DFT results

r²SCAN+rVV10 with HSE06 band edges run on monazite NdPO4 (001)/cubic Xe (110) heterojunction (remark: 4f levels left out) finished: valence offset (film less substrate) = -0.36 eV, conduction offset (film less substrate) = 0.19 eV
r²SCAN+rVV10 with HSE06 band edges run on cubic SrSe (100)/cubic BaS (100) heterojunction finished: valence offset (film less substrate) = 0.512 eV, conduction offset (film less substrate) = 0.386 eV
r²SCAN+rVV10 with HSE06 band edges run on rhombohedral MnTiO3 (01-12)/HfO2 (011) (Pbca) heterojunction finished: valence offset (film less substrate) = 1.43 eV, conduction offset (film less substrate) = -1.22 eV
r²SCAN+rVV10 with HSE06 band edges run on rhombohedral GeTe (11-20)/monoclinic As2Se3 (010) heterojunction finished: valence offset (film less substrate) = 1.13 eV, conduction offset (film less substrate) = -0.133 eV
r²SCAN+rVV10 with HSE06 band edges run on rhombohedral CaCN2 (01-12)/orthorhombic CaTiO3 (010) heterojunction finished: valence offset (film less substrate) = 1.09 eV, conduction offset (film less substrate) = 2.02 eV
r²SCAN+rVV10 with HSE06 band edges run on cubic ZnSe (110)/tetragonal AlGaAs2 (112) [zincblende (110)] heterojunction, fit 2 (remark: not checked against measurements) finished: valence offset (film less substrate) = -0.74 eV, conduction offset (film less substrate) = -0.15 eV
r²SCAN+rVV10 with HSE06 band edges run on Pnma SrZnO2(101) on P63mc CdS(10-10) finished: valence offset (film less substrate) = -0.60 eV, conduction offset (film less substrate) = 1.06 eV
r²SCAN+rVV10 with HSE06 band edges run on R-3 ZnTiO3(0001) on R-3m Sb2Te2Se(0001) finished: valence offset (film less substrate) = -1.36 eV, conduction offset (film less substrate) = 3.19 eV